Calculated properties

| formula | space group | case | functional | remark | result |
|---|---|---|---|---|---|
| Cu2BeSiS4 | I-42m, No. 121 | substitutional Cr on the Cu site | r2SCAN with HSE06 band edges | further charges may be stable | 300 K emission peak width (FWHM) for capture of a CBM electron by the +1 charge state 0.27 eV |
| MgGeO3 ilmenite | - | missing O atom | r2SCAN with HSE06 band edges | - | emission bandwidth at 300 K for hole capture by a center of charge +1 0.77 eV |
| Ca4AsPO | I4mm, No. 107 | substitutional C on the As site | r2SCAN with HSE06 band edges | - | 300 K emission peak width (FWHM) for capture of a CBM electron by the 0 charge state 0.38 eV |
| Sr2InTaO6 (strontium indium tantalum oxide) | C2/m, No. 12 | substitutional Mg on the In site | r2SCAN with HSE06 band edges | further charges may be stable | 300 K emission peak width (FWHM) for capture of a CBM electron by the 0 charge state 0.68 eV |
| TiO2(B) | - | interstitial Ti | r2SCAN with HSE06 band edges | further charges may be stable | emission bandwidth at 300 K for hole capture by a center of charge +3 0.59 eV |
| beta-GeS2 | P21/c | Ge vacancy, site 4e at 0.34 0.5 0.7 | r2SCAN+rVV10 with HSE06 band edges | further charges may be stable | emission bandwidth at 300 K for hole capture by a center of charge -2 0.32 eV |
| P4ON6 | Pnnm, No. 58 | substitutional C on the O site | r2SCAN with HSE06 band edges | - | 300 K emission peak width (FWHM) for capture of a CBM electron by the 0 charge state 0.76 eV |
| AgInW2O8 (silver indium tungsten oxide) | P2/c, No. 13 | substitutional Nb on the W site | r2SCAN with HSE06 band edges | further charges may be stable | 300 K emission peak width (FWHM) for capture of a CBM electron by the 0 charge state 0.48 eV |
| Na6CdCl8 | Fm-3m | Cl vacancy, site 24e at 0.24 0 0 | r2SCAN with HSE06 band edges | further charges may be stable | emission bandwidth at 300 K for hole capture by a center of charge -1 0.71 eV |
| tetragonal β-Bi2O3 | - | substitutional Pb on the Bi site | r2SCAN with HSE06 band edges | - | 300 K emission peak width (FWHM) for capture of a CBM electron by the 0 charge state 0.54 eV |
| Hf3TiO8 (hafnium titanium oxide) | P-1, No. 2 | missing O atom, site 2i at 0.43 0.66 0.92 | r2SCAN with HSE06 band edges | further charges may be stable | emission bandwidth at 300 K for hole capture by a center of charge +1 0.67 eV |
| HfTiO4 (hafnium titanium oxide) | P2/c, No. 13 | substitutional Nb on the Ti site | r2SCAN with HSE06 band edges | further charges may be stable | emission bandwidth at 300 K for hole capture by a center of charge 0 0.64 eV |
| Pb2SmAl3O8 (lead samarium aluminum oxide) | Pn-3m, No. 224 | Sm-on-Pb antisite | r2SCAN with HSE06 band edges | further charges may be stable; The perfect crystal gains by a distortion that a defect or a carrier set off in another calculation, so it is probably unstable at 0 K, and these numbers are for the undistorted form | emission bandwidth at 300 K for hole capture by a center of charge 0 0.63 eV |
| cubic BaF2 | - | substitutional Cl on the F site | r2SCAN with HSE06 band edges | further charges may be stable | 300 K emission peak width (FWHM) for capture of a CBM electron by the +2 charge state 1.21 eV |